Task: estimate the rVV10 result for an isolated sheet of trigonal IrNi₃Se₈ (space group P3̄m1, no. 164) (number of layers: 2).
Answer: cleavage energy 0.7 J/m2

Q: What does r2SCAN+D4 give for an isolated sheet of monoclinic Bi₂Sb₃GaTe₉ (space group Cm, no. 8) (number of layers: 2)?
A: The cleavage energy is 0.3 J/m2.

Task: estimate the r2SCAN+D3(BJ) result for an isolated sheet of monoclinic ordered Hf₀.₅Zr₀.₅S₁.₂₅Te₀.₇₅ (space group Pm, no. 6) (number of layers: 2).
Answer: cleavage energy 0.3 J/m2

Task: estimate the HSE06+D3 result for an isolated sheet of monoclinic N₂S₃Cl₂ (space group P2₁, no. 4) (number of layers: 3).
Answer: cleavage energy 0.2 J/m2

Task: estimate the r2SCAN+D3(BJ) result for an isolated sheet of orthorhombic In₂S₃ (space group Cmc2₁, no. 36) (1 ML).
Answer: cleavage energy 0.3 J/m2

Q: What does r2SCAN+D3(BJ) give for an isolated sheet of monoclinic Hf₂TiSe₂Te₄ (space group C2/m, no. 12) (1 ML)?
A: The cleavage energy is 0.3 J/m2.

Q: What does rVV10 give for an isolated sheet of monoclinic ordered In₀.₂₅Ga₀.₇₅Se₀.₈₇₅S₀.₁₂₅ (space group Cm, no. 8) (1 ML)?
A: The cleavage energy is 0.3 J/m2.

Q: What does rVV10 give for a sheet of Bi5SbS2Te7 (space group Cm) (1 layer)?
A: The cleavage energy is 0.4 J/m2.

Task: estimate the r2SCAN+D3(BJ) result for an isolated sheet of trigonal Ag₂TeI₆ (space group P3̄1m, no. 162) (number of layers: 4).
Answer: cleavage energy 0.2 J/m2

Q: What does rev-vdW-DF2 give for an isolated sheet of rhombohedral Na₂PtI₆ (space group R3̄, no. 148) (number of layers: 2)?
A: The cleavage energy is 0.2 J/m2.

Task: estimate the vdW-DF2 result for an isolated sheet of rhombohedral InGaSSe₂ (space group R3m, no. 160) (1 ML).
Answer: cleavage energy 0.3 J/m2

Q: What does r2SCAN+D3(BJ) give for a sheet of BiSbS2I2 (space group Pmn21) (1 layer)?
A: The cleavage energy is 0.4 J/m2.